Simulation summary

r²SCAN predicts that a neutral Si vacancy in Pd6Si5 [P21/m] (site 2e at 0.06 0.25 0.44, Si-rich) has a defect formation energy of 0.84 eV.
GAM predicts that a neutral vacant Pd site (site 1 of 3) in lanthanum palladium aluminum silicide (La2Pd4Al3Si) [P-4m2] (30-atom cell, from the pure elements) (remark: doubtful: it includes the strain energy of another functional's geometry) has a defect formation energy of 2.50 eV.